At the HSE06 level, Al<sub>5</sub>AgIrY [No. 12] shows a unit cell volume (32 atoms) of 583.1 Å³. According to r²SCAN, ReNiO<sub>4</sub> [No. 13] has a volume of the conventional unit cell (Z = 2) of 124.9 Å³. According to rVV10, Mg2GeZnO4 [Pmm2] has a volume of the conventional unit cell (8 atoms) of 92.82 Å³. At the r²SCAN level, SrNaSb [No. 216] shows a cell volume of 445.9 Å³ and a number of atoms in the cell of 12. At the r²SCAN level, Ba3Hf2TiS9 [P63/mmc] shows a conventional cell volume (Z = 2) of 729.3 Å³ and a volume per atom of 24.31 Å³. At the WC level, SnSc<sub>6</sub>SiO<sub>2</sub> [No. 225] shows a conventional cell volume (40 atoms) of 657.1 Å³ and a volume per atom of 16.43 Å³. According to EAM (force field), PtNi<sub>5</sub>Co<sub>4</sub> [No. 38] has a unit cell volume of 224.6 Å³ and a number of atoms in the cell of 20. According to Tersoff (force field), SiGe3 [Imm2] has a cell volume of 351.0 Å³ and a number of atoms in the cell of 16.